DFT results

According to r²SCAN, the Ta-Pt-Ga compound TaPt6Ga [No. 123] has a unit cell volume of 122.6 Å³ and a number of formula units Z of 1.
At the r²SCAN level, Hf3NiAl3Ge2 [P-62m] shows a unit cell volume (Z = 1) of 148.0 Å³.
According to r2SCAN+U+rVV10, cesium cobalt bromide (Cs3Co2Br8) [No. 166] has a unit cell volume (hexagonal axes) of 1398 Å³, a number of atoms in the cell of 39 and a volume per atom of 35.84 Å³.
According to GGA-PBEsol, C15 HfW2 [Fd-3m] has a unit cell volume of 428.9 Å³ and a number of formula units Z of 8.
According to HSE, the Sc-Ta-Al compound ScTaAl4 [No. 216] has a unit cell volume of 397.4 Å³ and a number of formula units Z of 4.
According to optB86b-vdW, BN [P-6m2] has a unit cell volume (Z = 2) of 35.48 Å³.
According to LAK, NbTiCN [P-6m2] has a unit cell volume of 89.69 Å³ and a number of atoms in the cell of 8.
At the r²SCAN level, Cs3Ni(CN)3 [No. 189] shows a unit cell volume of 261.2 Å³ and a number of atoms in the cell of 10.
According to r²SCAN, tantalum iron boride (TaFeB) [No. 189] has a unit cell volume of 98.73 Å³, a number of formula units Z of 3 and a volume per atom of 10.97 Å³.
At the r2SCAN0 level, Cs3Ba2W2O8(AsO4) [No. 2] shows a unit cell volume of 857.6 Å³, a number of formula units Z of 2 and a volume per atom of 21.44 Å³.
According to r²SCAN, the V-Al compound VAl [No. 11] has a unit cell volume (Z = 2) of 56.27 Å³.
At the SevenNet-0 (machine-learned potential) level, the Zr-Ti-Mo-Pd compound ZrTiMoPd [No. 216] shows a unit cell volume of 276.3 Å³, a number of atoms in the cell of 16 and a volume per atom of 17.27 Å³.
At the PET-OMat-S (machine-learned potential) level, the Ba-Au compound BaAu2 [No. 191] shows a unit cell volume of 88.15 Å³ and a number of atoms in the cell of 3.
According to GGA-PBEsol, tin germanide (SnGe2) [No. 164] has a unit cell volume of 160.2 Å³ and a number of atoms in the cell of 6.
At the r²SCAN level, copper hafnium selenide (Cu2HfSe3) [No. 11] shows a unit cell volume of 255.5 Å³ and a number of atoms in the cell of 12.
At the GGA-PBEsol level, molybdenum antimonide (MoSb2) [No. 58] shows a unit cell volume (Z = 2) of 136.9 Å³ and a volume per atom of 22.81 Å³.
At the GGA-PBEsol level, In2Al2PSb3 [No. 156] shows a unit cell volume of 235.4 Å³ and a number of atoms in the cell of 8.
According to MS-PBEl, the W-Pd-Cu compound WPd3Cu2 [No. 123] has a unit cell volume of 82.44 Å³ and a number of formula units Z of 1.
At the GGA-PBEsol level, La3AsOS2 [No. 12] shows a unit cell volume of 679.0 Å³ and a number of atoms in the cell of 28.
According to GGA-PBEsol, K3PCl6 [No. 225] has a unit cell volume (Z = 4) of 1173 Å³.
According to HSEsol, cesium rubidium niobium nitride (CsRbNb2N4) [No. 216] has a unit cell volume of 679.5 Å³, a number of formula units Z of 4 and a volume per atom of 21.23 Å³.
At the HISS level, HfZrW2V4Ge4 [No. 107] shows a unit cell volume of 363.3 Å³ and a number of formula units Z of 2.
At the GGA-PBEsol level, barium lead sulfide (Ba2PbS3) [No. 164] shows a unit cell volume (6 atoms) of 178.9 Å³.
According to GGA-PBEsol, the Nb-Mo-W-Al compound Nb3MoWAl [No. 8] has a unit cell volume (Z = 2) of 198.5 Å³.